| formula | space group | theory | M_tot [μB per formula unit] |
|---|---|---|---|
| BN | Fmm2 | r2SCAN+rVV10 | 0.00 |